Computed values

ReSbO2F8 in P21/c | r2SCAN+rVV10 shifted to the HSE06 gap | static refractive index n(0): 1.68 | electronic dielectric constant: 2.81 | n(589 nm): 1.70 | optical birefringence (λ → ∞): 0.110 | birefringence at a wavelength of 589 nm: 0.122 | V_d: 38